monoclinic gold monosulfide in #14 by PET-MAD-S 1.6 (machine-learned potential) -> volume of the conventional unit cell 166.9 Å³, number of formula units Z 4, volume per atom 20.86 Å³
trigonal LaTiPt2Ge2 in #164 by BEEF-vdW -> conventional cell volume 117.3 Å³, number of formula units Z 1, volume per atom 19.55 Å³
α-molybdic oxide by HSE12s+SOC -> unit-cell volume (Z = 4) 204.6 Å³
hexagonal Ta2Nb3C2N3 in #187 by r2SCAN -> unit cell volume (10 atoms) 111.0 Å³
monoclinic PdNi3Si4 in #6 by GFN1-xTB (tight binding) (remark: doubtful: it relaxed to a cell whose proportions differ from the given one's by over 8%) -> unit cell volume 114.9 Å³, number of atoms in the cell 8
CaIr2Ga2 in P4/nmm by r2SCAN -> unit cell volume 181.5 Å³, number of atoms in the cell 10, volume per atom 18.15 Å³
orthorhombic Ni5AgSn2 in #38 by MACE-MPA-0 (machine-learned potential) -> conventional cell volume 221.8 Å³, number of formula units Z 2
orthorhombic Zr2SiGe in #31 by PET-MAD-S 1.6 (machine-learned potential) -> volume of the unit cell (8 atoms) 146.0 Å³
NiCuAl2 in R3m by EAM (force field) (remark: doubtful: it relaxed to a cell whose proportions differ from the given one's by over 8%) -> volume of the conventional unit cell (hexagonal axes, 12 atoms) 169.3 Å³, volume per atom 14.11 Å³
β-mercury(II) iodate by r2SCAN+rVV10 -> unit-cell volume 263.7 Å³, number of formula units Z 2
hexagonal Ta4Ni3 in #191 by HSEsol -> unit cell volume (Z = 1) 99.64 Å³
trigonal TiPt3S6Se2 in #156 by HSE06+D3(BJ) -> unit cell volume (Z = 1) 218.9 Å³
Nb2AlC MAX phase in P63/mmc by r2SCAN -> volume of the conventional unit cell (Z = 2) 116.4 Å³
orthorhombic Hf3Pb in #63 by SevenNet-0 (machine-learned potential) (remark: doubtful) -> unit-cell volume 360.3 Å³, number of atoms in the cell 16
B3 zinc(II) oxide by r2SCAN -> unit cell volume (8 atoms) 94.05 Å³, volume per atom 11.76 Å³
ZrPd4Pt4 in Cm by PBEsol -> unit cell volume (18 atoms) 273.8 Å³
hexagonal Ce2Os3Ir in #194 by PBE -> unit cell volume (12 atoms) 222.1 Å³
WS3 in P4/nmm by PBE -> unit cell volume (8 atoms) 264.3 Å³
Li2MgZn5In10Te4Se18 in C2 by r2SCAN+rVV10 -> cell volume 4458 Å³, number of formula units Z 4
rhombohedral Ta3Y2S6 in #155 by PET-MAD-S 1.6 (machine-learned potential) -> conventional cell volume (hexagonal axes) 627.0 Å³, number of formula units Z 3
tetragonal Ag2MnSnS4 in #121 by MACE-MPA-0 (machine-learned potential) -> cell volume V 327.4 Å³, number of atoms in the cell 16
trigonal MgCdZnO3 in #156 by PET-OMat-S (machine-learned potential) -> unit cell volume (6 atoms) 66.80 Å³
rocksalt germanium(II) sulfide by LDA+SOC -> unit cell volume 149.8 Å³, number of formula units Z 4, volume per atom 18.72 Å³
orthorhombic HfTa2Rh3Zn6 in #35 by PET-OMat-S (machine-learned potential) -> unit cell volume 374.3 Å³, number of atoms in the cell 24, volume per atom 15.60 Å³
cubic PtAg3 in #221 by EAM (force field) -> unit cell volume (4 atoms) 63.72 Å³
γ-titanium monohydride in #131 by PBE -> cell volume V (4 atoms) 39.97 Å³
Sc4(SO3)(SO4)5 in P1 by r2SCAN -> volume of the unit cell (33 atoms) 498.0 Å³, volume per atom 15.09 Å³
trigonal Rb2LiTiCl6 in #164 by PBEsol -> unit cell volume 250.5 Å³, number of atoms in the cell 10
Rb2ZnPdF6 in I4/m by r2SCAN+rVV10 -> volume of the conventional unit cell (Z = 2) 307.2 Å³, volume per atom 15.36 Å³
BeCdSeTe in Pmm2 by rMS-RPBEl -> unit cell volume (Z = 1) 103.5 Å³, volume per atom 25.88 Å³
orthorhombic Rh2As in #62 by r2SCAN -> unit cell volume (12 atoms) 172.1 Å³, volume per atom 14.34 Å³
Dy3CoGaS7 in P63 by r2SCAN -> cell volume V 487.7 Å³, number of atoms in the cell 24